First-principles data

At the PBE+U level, tetragonal CaFeF4 (I4/mcm) shows a volume of the unit cell of 322.8 Å³, a number of formula units Z of 4 and a volume per atom of 13.45 Å³.
According to GGA-PBEsol, trigonal Ba3ZrTi2O9 (P-3m1) has a unit cell volume (15 atoms) of 197.7 Å³.